Formula & Space group & System & Functional & Peak relaxation-time-normalized power factor at room temperature [×10¹⁰ W/(m K² s)] & Peak relaxation-time-normalized power factor at 600 K [×10¹⁰ W/(m K² s)] & Peak relaxation-time-normalized power factor at 900 K [×10¹⁰ W/(m K² s)] \\
\hline
La$_{2}$Zr$_{2}$O$_{7}$ (lanthanum zirconate) & C2/m, no. 12 & electrons in the conduction band & r2SCAN + spin-orbit coupling & 3.0 & 8.2 & 14 \\